Calculated properties

Y6Sb5S (C2/m, No. 12) was studied in r2SCAN+rVV10, where its elastic constant (C11) equals 126 GPa, its elastic constant (C12) equals 34.8 GPa, its elastic constant (C13) equals 48.3 GPa, its elastic constant (C22) equals 124 GPa, its elastic constant (C23) equals 47.9 GPa and its elastic constant (C33) equals 111 GPa.
Within r²SCAN, BaGa2(P2O7)2 (P-1, No. 2) is found to have a field gradient Vzz (Ba) of 14.3 ×10²¹ V/m², a field gradient's asymmetry (Ba) of 0.65, a quadrupole coupling size (Ba) of 81.5 MHz, a highest NQR line (Ba) of 43.5 MHz, a field gradient Vzz (Ga) of -1.36 ×10²¹ V/m² and a field gradient's asymmetry (Ga) of 0.69.